| Compound | Symmetry | Case | Method | Remark | Result |
|---|---|---|---|---|---|
| (11-22) TiSn surface | P63/mmc | - | r2SCAN | - | specific surface energy 1.05 J/m2 |
| TiV2O6 | Pnnm | - | r2SCAN+U | - | volume 10.1 Å3/atom |
| ScNiPtGa | P-3m1 | - | r2SCAN | - | worst-axis resistivity scaling figure of merit ρ_0 × λ 20.8 ×10⁻¹⁶ Ω m² |
| Sc5Ga5Al2 | C2/m | - | r2SCAN | metallic, and in good metals electrons carry most of the heat | ratio of bulk modulus to shear modulus 1.53; v_l 5.78 km/s; v_t 3.42 km/s; Debye velocity 3.78 km/s; Debye temperature θ_D 425 K; minimum lattice thermal conductivity 1.0 W/m·K |
| VAg | Pmma | - | optPBE-vdW | - | theoretical band gap 0.00 eV |
| Cu2Bi2O2SSe | P4mm | free-standing 2D crystal, layer count 1 | LDA | doubtful | work function Φ 5.86 eV |
| Na2Si | P3121 | - | r2SCAN | - | magnetic moment 0.00 μB per atom |
| Cs2UCl2F4 | C2/m | - | r2SCAN+U | - | volume 27.2 Å3/atom |
| C10H9ClN2O6 | P-1 | - | r2SCAN+rVV10 | - | average electron effective mass 21.00 m_0 |
| IrPtZnAl | P4mm | - | r2SCAN | - | interband part of Im ε(ω) at a photon energy of 0.5 eV 45; interband part of Im ε(ω) at a photon energy of 0.75 eV 42; interband part of Im ε(ω) at a photon energy of 1 eV 32; interband part of Im ε(ω) at a photon energy of 1.25 eV 29; interband part of Im ε(ω) at a photon energy of 1.5 eV 20; interband part of Im ε(ω) at a photon energy of 2 eV 15 |
| Co2FeSi | P4/mmm | - | SevenNet-l3i5 (machine-learned potential) | - | volume 11.1 Å3/atom |
| InCrSbO6 | P42nm | - | r2SCAN+U | - | chromium site moment 1.78 μ_B |